Computed values

SrAg2Ge2 (I4/mmm, no. 139) by r2SCAN with spin–orbit coupling (remark: The undoped crystal's own electrons and holes change the coefficient by 10 μV/K or more up to 10²⁰ per cm³ at 300 K, up to 10²¹ at 600 K and up to 10²¹ at 900 K, and the second set's often at heavier doping and lower temperature too. Those values hang on the overlap, and on giving electrons and holes the same relaxation time. r2SCAN can close a real gap) => Seebeck coefficient at zero doping and 300 K with 1/τ(E) ∝ DOS(E) -1 uV/K, Seebeck coefficient at zero doping and 600 K with 1/τ(E) ∝ DOS(E) -3 uV/K, Seebeck coefficient at zero doping and 900 K with 1/τ(E) ∝ DOS(E) -3 uV/K
β-tin monosulfide by r2SCAN with spin–orbit coupling (remark: The undoped crystal's own electrons and holes change the coefficient by 10 μV/K or more up to 10¹⁸ per cm³ at 600 K and up to 10¹⁹ at 900 K, and the second set's often at heavier doping and lower temperature too. Those values hang on the gap, and on giving electrons and holes the same relaxation time. r2SCAN usually makes a gap too narrow. HSE06 gives these bands a gap of 0.55 eV) => Seebeck coefficient at zero doping and 300 K with 1/τ(E) ∝ DOS(E) 275 uV/K, Seebeck coefficient at zero doping and 600 K with 1/τ(E) ∝ DOS(E) 96 uV/K, Seebeck coefficient at zero doping and 900 K with 1/τ(E) ∝ DOS(E) 20 uV/K
Ba2YCu5S6 (C2/m, no. 12) by r2SCAN with spin–orbit coupling (remark: The undoped crystal's own electrons and holes change the coefficient by 10 μV/K or more up to 10¹⁸ per cm³ at 900 K, and the second set's often at heavier doping and lower temperature too. Those values hang on the gap, and on giving electrons and holes the same relaxation time. r2SCAN usually makes a gap too narrow. HSE06 gives these bands a gap of 1.83 eV) => Seebeck coefficient at zero doping and 600 K with 1/τ(E) ∝ DOS(E) -533 uV/K, Seebeck coefficient at zero doping and 900 K with 1/τ(E) ∝ DOS(E) -498 uV/K
NH4AgMoS4 (I-4) by r2SCAN with spin–orbit coupling (remark: The undoped crystal's own electrons and holes change the coefficient by 10 μV/K or more up to 10¹⁸ per cm³ at 900 K, and the second set's often at heavier doping and lower temperature too. Those values hang on the gap, and on giving electrons and holes the same relaxation time. r2SCAN usually makes a gap too narrow. HSE06 gives these bands a gap of 2.02 eV) => Seebeck coefficient at zero doping and 900 K with 1/τ(E) ∝ DOS(E) -84 uV/K
yttrium sulfide (Pnma, no. 62) by HSE06 with spin–orbit coupling => Seebeck coefficient at zero doping and 900 K with 1/τ(E) ∝ DOS(E) -725 uV/K
FeTa2S6 (Cm, no. 8) by r2SCAN with spin–orbit coupling (remark: The undoped crystal's own electrons and holes change the coefficient by 10 μV/K or more up to 10¹⁸ per cm³ at 900 K, and the second set's often at heavier doping and lower temperature too. Those values hang on the gap, and on giving electrons and holes the same relaxation time. r2SCAN usually makes a gap too narrow) => Seebeck coefficient at zero doping and 600 K with 1/τ(E) ∝ DOS(E) 479 uV/K, Seebeck coefficient at zero doping and 900 K with 1/τ(E) ∝ DOS(E) 396 uV/K
bismuth copper oxysulfide (P4/nmm, no. 129) by HSE06 with spin–orbit coupling => Seebeck coefficient at zero doping and 600 K with 1/τ(E) ∝ DOS(E) -775 uV/K, Seebeck coefficient at zero doping and 900 K with 1/τ(E) ∝ DOS(E) -510 uV/K
Cd3BeO4 (Pmn21, no. 31) by r2SCAN with spin–orbit coupling (remark: The undoped crystal's own electrons and holes change the coefficient by 10 μV/K or more up to 10¹⁹ per cm³ at 900 K, and the second set's often at heavier doping and lower temperature too. Those values, of which some even have their sign reversed, hang on the gap, and on giving electrons and holes the same relaxation time. r2SCAN usually makes a gap too narrow. HSE06 gives these bands a gap of 1.84 eV) => Seebeck coefficient at zero doping and 600 K with 1/τ(E) ∝ DOS(E) -701 uV/K, Seebeck coefficient at zero doping and 900 K with 1/τ(E) ∝ DOS(E) -444 uV/K
AuSnAs (C2) by HSE06 with spin–orbit coupling => Seebeck coefficient at zero doping and 300 K with 1/τ(E) ∝ DOS(E) 100 uV/K, Seebeck coefficient at zero doping and 600 K with 1/τ(E) ∝ DOS(E) 69 uV/K, Seebeck coefficient at zero doping and 900 K with 1/τ(E) ∝ DOS(E) 52 uV/K
SrAg2O2 (I41/amd) by r2SCAN with spin–orbit coupling => Seebeck coefficient at zero doping and 900 K with 1/τ(E) ∝ DOS(E) -973 uV/K
SmMgIn (P-62m) by r2SCAN with spin–orbit coupling (remark: The undoped crystal's own electrons and holes change the coefficient by 10 μV/K or more up to 10²⁰ per cm³ at 300 K, up to 10²¹ at 600 K and up to 10²¹ at 900 K, and the second set's often at heavier doping and lower temperature too. Those values, of which some even have their sign reversed, hang on the overlap, and on giving electrons and holes the same relaxation time. r2SCAN can close a real gap. In the DFT code and without spin-orbit coupling, HSE06 gives these bands no gap) => Seebeck coefficient at zero doping and 300 K with 1/τ(E) ∝ DOS(E) 12 uV/K, Seebeck coefficient at zero doping and 600 K with 1/τ(E) ∝ DOS(E) 15 uV/K, Seebeck coefficient at zero doping and 900 K with 1/τ(E) ∝ DOS(E) 12 uV/K
SrGeO3 (Pm-3m) by r2SCAN with spin–orbit coupling (remark: The undoped crystal's own electrons and holes change the coefficient by 10 μV/K or more up to 10¹⁹ per cm³ at 900 K, and the second set's often at heavier doping and lower temperature too. Those values hang on the gap, and on giving electrons and holes the same relaxation time. r2SCAN usually makes a gap too narrow. HSE06 gives these bands a gap of 2.01 eV) => Seebeck coefficient at zero doping and 600 K with 1/τ(E) ∝ DOS(E) -742 uV/K, Seebeck coefficient at zero doping and 900 K with 1/τ(E) ∝ DOS(E) -477 uV/K
LiB6C (Amm2, no. 38) by r2SCAN with spin–orbit coupling => Seebeck coefficient at zero doping and 900 K with 1/τ(E) ∝ DOS(E) -808 uV/K
CuGa2AsSe2 (I-4m2, no. 119) by HSE06 with spin–orbit coupling => Seebeck coefficient at zero doping and 600 K with 1/τ(E) ∝ DOS(E) -693 uV/K, Seebeck coefficient at zero doping and 900 K with 1/τ(E) ∝ DOS(E) -455 uV/K
zinc tin phosphide (P-4m2, no. 115) by r2SCAN with spin–orbit coupling (remark: The undoped crystal's own electrons and holes change the coefficient by 10 μV/K or more up to 10¹⁸ per cm³ at 900 K, and the second set's often at heavier doping and lower temperature too. Those values hang on the gap, and on giving electrons and holes the same relaxation time. r2SCAN usually makes a gap too narrow. HSE06 gives these bands a gap of 1.27 eV) => Seebeck coefficient at zero doping and 600 K with 1/τ(E) ∝ DOS(E) -662 uV/K, Seebeck coefficient at zero doping and 900 K with 1/τ(E) ∝ DOS(E) -455 uV/K
ordered CuGa0.5Al0.5Te2 (I-4, no. 82) by HSE06 with spin–orbit coupling => Seebeck coefficient at zero doping and 900 K with 1/τ(E) ∝ DOS(E) -170 uV/K